Computed values

Task: estimate the r2SCAN result for Tl2VClF5 (I4mm, #107) (remark: doubtful: the cell and its end members may not have kept one structure).
Answer: energy of mixing from Tl2VF6 and Tl2VCl6 in the Fm-3m structure -1.192 meV/atom